[r2SCAN meta-GGA] Zr4TiCrN6 in P3m1, O substituting for N (site 3 of 6), 1 in 24: density of states N(E) averaged over approximately EF ± 0.4 eV = 0.300 states/eV per atom, spin polarization near EF = -11.19 %, net μ_spin per cell = 8.47 μB, maximum local spin moment = 2.374 μB
[r2SCAN meta-GGA] In3Au3Sb in R-3, No. 148: density of states N(E) averaged over approximately EF ± 0.4 eV = 0.349 states/eV per atom
[HSE06 hybrid DFT] ZnSnGe2O6 in R3, No. 146, neutral tin vacancy, 40-atom cell: density of states N(E) averaged over approximately EF ± 0.4 eV = 0.001 states/eV per atom
[r2SCAN meta-GGA] MnP-type ZrTe in Pnma: density of states N(E) averaged over approximately EF ± 0.4 eV = 0.443 states/eV per atom, modulus of rigidity (Hill average) = 49.02 GPa, VRH-averaged elastic modulus E = 124.7 GPa, Poisson's ratio (Voigt–Reuss–Hill average) = 0.271, polycrystalline longitudinal elastic wave velocity vl = 4.617 km s⁻¹, polycrystalline transverse sound velocity = 2.586 km s⁻¹